First-principles data

With PET-MAD-S 1.6 (machine-learned potential), we obtain for tetragonal BMo a volume of the conventional unit cell (16 atoms) of 164.9 Å³ and a volume per atom of 10.31 Å³.
Calculations on YNiAl4Sn2 (R-3m) with r2SCAN+rVV10 yield a volume of the unit cell (hexagonal axes, Z = 3) of 499.3 Å³ and a volume per atom of 20.81 Å³.
With PET-OMAD-S (machine-learned potential), we obtain for tetragonal Al2Ir3Ta (P4/mmm) a cell volume of 84.70 Å³ and a number of formula units Z of 1.
Calculations on orthorhombic Cd2Se3Zn (Imm2) with HSE06+D3 yield a cell volume V of 308.5 Å³ and a number of formula units Z of 2.